Calculated properties

* intermetallic Ba3Ag4Sn4 (Immm): r²SCAN plasma frequency 3.32 eV, rms Fermi velocity 5.20 ×10⁵ m/s, resistivity times mean free path 23.9 ×10⁻¹⁶ Ω m², lowest plasma frequency 2.84 eV, highest plasma frequency 3.69 eV, resistivity times mean free path along best axis 20.0 ×10⁻¹⁶ Ω m²
* barium strontium fluoride BaSr2F6 (I4/mmm), electron self-trapping: r²SCAN (remark: the carrier may be free) trapping energy 0.64 eV, level below conduction band 2.00 eV, distortion energy 1.36 eV, hopping barrier 0.33 eV
* hafnium vanadium tin sulfide HfVSn2S8 (P3m1): mBEEF (remark: doubtful: it includes the strain energy of another functional's geometry) energy of formation -0.82 eV per atom
* Cu2CdGeSe2S2 (Fmm2): r²SCAN electron Frohlich coupling 0.175, electron polaron binding 4.7 meV, electron polaron mass 0.10 m_e, hole Frohlich coupling 0.501, hole polaron binding 13 meV, mean longitudinal polar phonon 27 meV
* tetragonal CuAlS2(103) covered by B1 KI(100): r²SCAN+rVV10 work of separation 0.430 J/m², shortest distance across 2.64 Å, interface dipole -2.21 eV
* Sr5Bi2Te2S6 (P-3m1): r²SCAN+rVV10 shifted to the HSE06 gap refractive index at 589 nm (across c) 3.49, refractive index at 589 nm (along c) 3.10
* In2Ir2O7 (Fd-3m): r²SCAN shear modulus 88.6 GPa, Young's modulus 234 GPa, Poisson ratio 0.32, density 9.62 g/cm³, hydrostatic bulk modulus 217 GPa, universal anisotropy index 0.13
* zinc selenite (Pnma), sulfur replacing oxygen (SO), Wyckoff position 8d at (0.19, 0.08, 0.37): DD-RSH-CAM (remark: further charges may be stable) transition level above valence band (+4/+3) 0.87 eV, transition level below conduction band (+4/+3) 5.45 eV, transition level above valence band (+3/+2) 1.34 eV, transition level below conduction band (+3/+2) 4.98 eV, transition level above valence band (+2/0) 1.97 eV, transition level below conduction band (+2/0) 4.36 eV